Computed values

| crystal | space group | theory | result |
|---|---|---|---|
| GaHf$_3$CN | P$\bar{3}$m1 | r2SCAN | Hf 5d orbital occupancy per atom 2.7; band center ε_5d − E$_F$ of occupied Hf states -3.39 eV; Ga 4s orbital occupancy per atom 1.2; band center ε_4s − E$_F$ of occupied Ga states -6.21 eV; Ga 4p orbital occupancy per atom 2.2; band center ε_4p − E$_F$ of occupied Ga states -2.50 eV |
| Zr$_3$CrIn$_3$S$_8$ | P2$_1$/m | r2SCAN | S 3p orbital occupancy per atom 4.6; band center ε_3p − E$_F$ of occupied S states -4.17 eV |
| Zn$_2$Cu$_9$Ba$_3$ | Immm | r2SCAN | Ba 5p orbital occupancy per atom 6.0; band center ε_5p − E$_F$ of occupied Ba states -14.02 eV; Cu 3d orbital occupancy per atom 9.8; band center ε_3d − E$_F$ of occupied Cu states -3.04 eV; Zn 3d orbital occupancy per atom 10; band center ε_3d − E$_F$ of occupied Zn states -7.52 eV |
| AcAgTlCl$_5$ | C2/c | r2SCAN+rVV10 | Ac 5f orbital occupancy per atom 0.4; centroid of the occupied Ac 5f PDOS (E$_{VBM}$ = 0) -2.05 eV; Cl 3p orbital occupancy per atom 5.4; centroid of the occupied Cl 3p PDOS (E$_{VBM}$ = 0) -2.19 eV |
| Ca2Sc4Bi3O2 | I4/mmm | r2SCAN | Sc 3d orbital occupancy per atom 1.8; band center ε_3d − E$_F$ of occupied Sc states -2.66 eV; Bi 6s orbital occupancy per atom 1.7; band center ε_6s − E$_F$ of occupied Bi states -11.78 eV; Bi 6p orbital occupancy per atom 4.4; band center ε_6p − E$_F$ of occupied Bi states -3.18 eV |
| ordered GeTe$_{0.8}$S$_{0.2}$ | Imm2 | r2SCAN+rVV10 | Ge 4s orbital occupancy per atom 1.9; centroid of the occupied Ge 4s PDOS (E$_{VBM}$ = 0) -7.65 eV; Ge 4p orbital occupancy per atom 2.2; Te 5s orbital occupancy per atom 1.8; centroid of the occupied Te 5s PDOS (E$_{VBM}$ = 0) -11.74 eV; Te 5p orbital occupancy per atom 4.1 |
| Ru2Al | Cmcm | r2SCAN | Ru 4d orbital occupancy per atom 7.3; band center ε_4d − E$_F$ of occupied Ru states -3.00 eV; Al 3p orbital occupancy per atom 2.1; band center ε_3p − E$_F$ of occupied Al states -4.17 eV |
| UO$_2$Br | Cmcm | r2SCAN+rVV10 | Br 4p orbital occupancy per atom 5.2; centroid of the occupied Br 4p PDOS (E$_{VBM}$ = 0) -1.99 eV |
| Au$_{15}$Ag$_2$Ca$_2$ | R$\bar{3}$m | r2SCAN | Ag 4d orbital occupancy per atom 9.9; band center ε_4d − E$_F$ of occupied Ag states -4.51 eV; Au 5d orbital occupancy per atom 9.8; band center ε_5d − E$_F$ of occupied Au states -4.48 eV |
| Y$_8$AsP$_3$Se$_4$ | R$\bar{3}$m | r2SCAN | Y 4d orbital occupancy per atom 2.0; As 4s orbital occupancy per atom 1.5; band center ε_4s − E$_F$ of occupied As states -11.51 eV; As 4p orbital occupancy per atom 3.9; band center ε_4p − E$_F$ of occupied As states -3.29 eV; P 3p orbital occupancy per atom 4.0 |
| CuSO$_4$·5H$_2$O | P$\bar{1}$ | r2SCAN+U+rVV10 | Cu 3d orbital occupancy per atom 9.1; centroid of the occupied Cu 3d PDOS (E$_{VBM}$ = 0) -3.06 eV; H 1s orbital occupancy per atom 0.4; centroid of the occupied H 1s PDOS (E$_{VBM}$ = 0) -7.25 eV; S 3p orbital occupancy per atom 1.2; centroid of the occupied S 3p PDOS (E$_{VBM}$ = 0) -6.09 eV |
| Cu$_3$Pd$_4$Sb | Pmma | r2SCAN | Sb 5p orbital occupancy per atom 3.3; band center ε_5p − E$_F$ of occupied Sb states -4.96 eV |
| Pd$_3$CdK$_4$O$_8$ | C2/m | r2SCAN | K 3p orbital occupancy per atom 5.9; centroid of the occupied K 3p PDOS (E$_{VBM}$ = 0) -13.75 eV; Cd 4d orbital occupancy per atom 9.9; centroid of the occupied Cd 4d PDOS (E$_{VBM}$ = 0) -7.66 eV; Pd 4d orbital occupancy per atom 8.1; centroid of the occupied Pd 4d PDOS (E$_{VBM}$ = 0) -3.43 eV |
| VO(HPO$_4$)·4H$_2$O | P$\bar{1}$ | r2SCAN+U+rVV10 | O 2p orbital occupancy per atom 5.0; centroid of the occupied O 2p PDOS (E$_{VBM}$ = 0) -4.75 eV |
| CuLuAs$_2$ | P4/nmm | r2SCAN | Lu 5d orbital occupancy per atom 2.3; Lu 4f orbital occupancy per atom 14; band center ε_4f − E$_F$ of occupied Lu states -5.06 eV; Cu 3d orbital occupancy per atom 9.7; band center ε_3d − E$_F$ of occupied Cu states -3.07 eV; As 4s orbital occupancy per atom 1.6 |
| HfRhCuIn | F-43m | r2SCAN | Hf 5d orbital occupancy per atom 3.0; band center ε_5d − E$_F$ of occupied Hf states -2.71 eV; Rh 4d orbital occupancy per atom 8.4; band center ε_4d − E$_F$ of occupied Rh states -2.68 eV; Cu 3d orbital occupancy per atom 9.7; band center ε_3d − E$_F$ of occupied Cu states -3.49 eV |
| HgBaCs$_2$Sb$_2$ | Pmc2$_1$ | r2SCAN+rVV10 | Cs 5p orbital occupancy per atom 6.0; centroid of the occupied Cs 5p PDOS (E$_{VBM}$ = 0) -10.28 eV; Ba 5p orbital occupancy per atom 6.0; centroid of the occupied Ba 5p PDOS (E$_{VBM}$ = 0) -13.71 eV; Hg 5d orbital occupancy per atom 9.9; centroid of the occupied Hg 5d PDOS (E$_{VBM}$ = 0) -7.30 eV |
| tin(IV) dichloride difluoride (SnCl$_2$F$_2$) | P$\bar{1}$ | r2SCAN+rVV10 | Sn 5s orbital occupancy per atom 0.8; centroid of the occupied Sn 5s PDOS (E$_{VBM}$ = 0) -7.81 eV; Sn 5p orbital occupancy per atom 0.9; centroid of the occupied Sn 5p PDOS (E$_{VBM}$ = 0) -4.02 eV; Cl 3p orbital occupancy per atom 5.3; centroid of the occupied Cl 3p PDOS (E$_{VBM}$ = 0) -1.16 eV |
| Ba2IrPd3Sb4 | P-4m2 | r2SCAN | Ba 5p orbital occupancy per atom 6.0; band center ε_5p − E$_F$ of occupied Ba states -13.55 eV; Ir 5d orbital occupancy per atom 8.3; band center ε_5d − E$_F$ of occupied Ir states -2.37 eV; Pd 4d orbital occupancy per atom 9.4; band center ε_4d − E$_F$ of occupied Pd states -3.26 eV |
| C28H34CdN6O10 | P-1 | r2SCAN+rVV10 | C 2p orbital occupancy per atom 2.7; centroid of the occupied C 2p PDOS (E$_{VBM}$ = 0) -4.68 eV; O 2p orbital occupancy per atom 4.9; centroid of the occupied O 2p PDOS (E$_{VBM}$ = 0) -3.02 eV |
| SCl$_7$I | P2$_1$/c | r2SCAN+rVV10 | S 3p orbital occupancy per atom 3.2; I 5p orbital occupancy per atom 3.9; Cl 3p orbital occupancy per atom 5.2; centroid of the occupied Cl 3p PDOS (E$_{VBM}$ = 0) -2.49 eV |
| CeLaCs$_2$S$_4$ | P$\bar{3}$m1 | r2SCAN+rVV10 | Cs 5p orbital occupancy per atom 6.0; centroid of the occupied Cs 5p PDOS (E$_{VBM}$ = 0) -9.58 eV; La 5d orbital occupancy per atom 1.7; La 4f orbital occupancy per atom 0.2; centroid of the occupied La 4f PDOS (E$_{VBM}$ = 0) -2.47 eV; Ce 5d orbital occupancy per atom 1.7 |
| SnGa$_6$Te$_{10}$ | C2 | r2SCAN+rVV10 | Te 5s orbital occupancy per atom 1.7; centroid of the occupied Te 5s PDOS (E$_{VBM}$ = 0) -11.02 eV; Te 5p orbital occupancy per atom 4.2; centroid of the occupied Te 5p PDOS (E$_{VBM}$ = 0) -2.65 eV |
| MgPoO$_3$ | Pnma | r2SCAN | Po 6p orbital occupancy per atom 1.7; centroid of the occupied Po 6p PDOS (E$_{VBM}$ = 0) -4.33 eV; O 2p orbital occupancy per atom 5.2; centroid of the occupied O 2p PDOS (E$_{VBM}$ = 0) -2.46 eV |